First-principles data

According to r2SCAN meta-GGA, Sr2NiRh3As4 [P-4m2] has a magnitude of CQ(Ni) of 0.991 MHz and a highest Ni NQR frequency of 0.495 MHz. According to HSE06 hybrid DFT, a (101)-oriented Mg5Pd surface [P4/mmm] (12.4 Å thick) has a theoretical band gap of 0.00 eV. At the r2SCAN meta-GGA level, SrPd5Ge3 [Cmcm] shows a mean Bader atomic volume of strontium of 20.0 Å^3, a mean Bader atomic volume of palladium of 18.9 Å^3 and a mean Bader atomic volume of germanium of 16.9 Å^3. According to r2SCAN meta-GGA, the interchange of one Ge atom and one La atom in alpha-ThSi2-type lanthanum digermanide (charge: 0) (remark: ends as another defect, in which an exchanged atom lies far from the site that it was given) has a formation energy of a close antisite pair of 4.88 eV. According to r2SCAN meta-GGA, YCuIn [P-62m] has a Δa/a (%) per 1% ΔV/V of 0.31 and a percentage change in lattice constant c for a volume change of 1% of 0.39. At the r²SCAN+D4 level, Fe3P [I-4] shows an atomic volume of 11.2 Å^3/atom. According to HSE06 hybrid DFT, Sr2YFeO6 [Fm-3m] (remark: not the ground state; doubtful: two programs disagree under PBEsol) has a theoretical band gap of 2.29 eV. At the r²SCAN+rVV10 level, Cu2Mo(NH3)4(CN)8 [Fdd2] shows an energy above the convex hull of 269 meV per atom, a cohesive energy (E_coh) of 4.59 eV atom⁻¹ and a theoretical density of 2.02 g/cm³.